DFT (r2SCAN) predicts that MgMoN2 in P63/mmc (-0.8% uniaxial strain along [11-20]) has an energy relative to the unstrained cell of 1.071 meV/atom and a uniaxial stress, positive in tension of -4.221 GPa.
r²SCAN+rVV10 predicts that Ce(111) on B-ended HfB2(0001) (aluminium diboride structure) has a work of separation of 6.10 J/m², a work of adhesion (at most twice the metal's surface energy) of 2.87 J/m², a contact angle of 0 degrees and a spacing of 2.03 Å.
DFT (r2SCAN) gives the Mg-Ni-Zn compound MgNi2Zn in Fm-3m, No. 225 a mean Bader basin volume (Mg) of 5.0 Å³, a mean Bader basin volume (Ni) of 15.7 Å³ and a mean Bader basin volume (Zn) of 13.3 Å³.
r²SCAN+rVV10 predicts that a zinc(0001) coating on C-ended ditungsten carbide (110) (ζ-Fe2N structure) has a work of separation of 1.84 J/m², a work of adhesion (at most twice the metal's surface energy) of 1.15 J/m², a contact angle of 0 degrees and a spacing of 2.01 Å.
optB86b-vdW gives Pd substituting for Ni in Pt3NiCuAl3 in R3 (1 in 4) (remark: doubtful: it includes the strain energy of another functional's geometry) a substitution energy of -0.62 eV.
r²SCAN+rVV10 predicts that a (110) slab of silver copper chloride Ag3CuCl4 in Pmn2_1, No. 31 has a surface ionization energy of 6.08 eV.
optB88-vdW gives Si2SSe3 in C2 a mean electron effective mass of 0.52 electron masses.
DFT (r2SCAN) gives the gold tin arsenide Au14SnAs in Amm2, No. 38 a plasma frequency of 4.97 eV, a rms Fermi velocity of 7.65 ×10⁵ m/s, a resistivity times mean free path of 16.4 ×10⁻¹⁶ Ω m², a lowest plasma frequency of 4.53 eV, a highest plasma frequency of 5.21 eV and a resistivity times mean free path along best axis of 14.9 ×10⁻¹⁶ Ω m².
r²SCAN+rVV10 predicts that the Ag-In-Bi compound AgIn12Bi6 in R-3, No. 148 has a states at the Fermi level per eV per atom of its element (Ag 4d) of 0.080, a states at the Fermi level per eV per atom of its element (In 5s) of 0.14, a states at the Fermi level per eV per atom of its element (In 5p) of 0.25, a states at the Fermi level per eV per atom of its element (Bi 6s) of 0.034 and a states at the Fermi level per eV per atom of its element (Bi 6p) of 0.51.
DFT (r2SCAN) gives the Pd-Cu-In compound Pd3Cu3In2 in Pmmm, No. 47 a unscreened plasma energy of free electrons of 5.70 eV, a least unscreened plasma energy over polarisations of 4.70 eV, a plasmonic quality −ε1/ε2 at 633 nm of 0.63, a sunlight absorbed by an opaque piece of 31 %, a daylight through a 10 nm film of 31 % and a width of hyperbolic range of 0.00 eV.
hybrid DFT (HSE06) predicts that In2B2As3Sb in Fmm2, No. 42 (remark: doubtful: it includes the strain energy of another functional's geometry) has a formation energy of 0.18 eV per atom.
DFT (r2SCAN) gives the zinc gold fluoride ZnAu2F8 in P2_1/c, No. 14 an elastic constant (C46) of 0.8 GPa.